Simulation summary

AlTe (space group Fmm2)
functional: r2SCAN+rVV10 shifted to the HSE06 gap
theoretical absorption onset energy minus bandgap: 1.24 eV
direct absorption edge (α = 10 μm⁻¹): 3.00 eV
direct optical absorption coefficient α at λ = 589 nm: 0.00 per μm
η$_{max}$ of an ideal 0.5 μm thick solar cell (direct transitions only): 4.4 %

monoclinic Mg$_{2}$Ti$_{7}$O$_{15}$ (space group No. 11)
functional: r2SCAN+U
shortest Ti–O distance: 1.82 Å
shortest Mg–O distance: 2.00 Å

Sr2NCl (space group R-3m)
functional: r2SCAN meta-GGA
in-plane (ab) hole effective mass: 9.4 m_e
hole effective mass along c: 33 m_e

monoclinic CuAlTeS (space group No. 9), F replacing Te
functional: HSE06 hybrid DFT
E(+1/−1) - E$_{VBM}$: 1.48 eV
E$_{CBM}$ - E(+1/−1): 1.00 eV

tetragonal Sc$_{2}$OsSn (space group No. 123)
functional: r2SCAN+rVV10
D$_{calc}$: 8.42 g/cc
atomization energy per atom: 5.67 eV per atom
density of states at the Fermi energy: 0.23 per eV per atom

MgPtAl2 (space group Cmcm)
functional: r2SCAN meta-GGA
colour parameter L*: 79
a*: 7
yellowness (b*): 7
CIE 1976 a,b chroma: 10

Bi2SbAs (space group R3m)
functional: r2SCAN+rVV10
zz component of the Sb electric-field-gradient tensor in its principal axis system: -3.44 ×10²¹ V/m²
asymmetry parameter of the electric field gradient at Sb: 0.00
size of the Sb NMR quadrupolar coupling C$_{Q}$: 45.1 MHz
highest nuclear quadrupole resonance frequency of antimony: 13.5 MHz
zz component of the As electric-field-gradient tensor in its principal axis system: -5.13 ×10²¹ V/m²
asymmetry parameter of the electric field gradient at As: 0.00

K2Tl2IrO6 (space group C2/m)
functional: HSE06 hybrid DFT
theoretical bandgap: 0.00 eV

Pt–β-Ga$_{2}$O$_{3}$(010) interface
functional: r2SCAN with HSE06 band edges
remark: this method failed its lab check
n-type Schottky barrier height: 1.57 eV
p-type Schottky barrier height: 2.62 eV
measured: Pt on Ga2O3 (β): Schottky barrier for electrons 1.01 eV (single crystal, (-201) face, Richardson plot)

trigonal BaAl$_{2}$Ti$_{2}$O$_{8}$ (space group No. 147), temperature: 600 K
functional: r2SCAN meta-GGA
median heat-carrier MFP: 3.3 nm
κ-weighted median phonon speed: 2.5 km s⁻¹
thermal-conductivity-weighted median phonon lifetime: 1.6 ps

monoclinic Mn$_{4}$O$_{5}$(OH)$_{3}$ (space group No. 6)
functional: r2SCAN+U
D$_{calc}$: 4.46 g/cc
energy relative to the most stable decomposition products: 15 meV atom⁻¹

AlLiSe2O8 (space group C2/m, monoclinic)
functional: MS-PBEl
volume: 12.8 Å³ per atom